First-principles data

Crystal & Space group & System & Method & Remark & Theoretical bandgap energy [eV] \\
\hline
Y4Bi2S9 & P-3c1 & - & HSE06 hybrid DFT & - & 2.86 \\
ZnSiPAs & I212121 & - & ωB97X & - & 6.18 \\
D022 TaNi3 & I4/mmm & -2.4% biaxial strain in the (001) plane & HSE06 hybrid DFT & - & 0.00 \\
tetragonal FeCo$_{5}$Ga$_{2}$ & I4/mmm, No. 139 & - & WC & - & 0.00 \\
PtFe$_{2}$Cl$_{8}$ & C2/m & - & HSE06 hybrid DFT & - & 2.94 \\
monoclinic NdSm$_{3}$S$_{6}$ & P2$_{1}$/m, No. 11 & - & r2SCAN+rVV10 & 4f levels left out & 1.28 \\
tetragonal La$_{10}$OSe$_{14}$ & I4$_{1}$/acd, No. 142 & - & r2SCAN+D3 & - & 1.89 \\
monoclinic NaAl(SO$_{4}$)$_{2}$ & C2/m, No. 12 & - & HSE06 hybrid DFT & - & 7.80 \\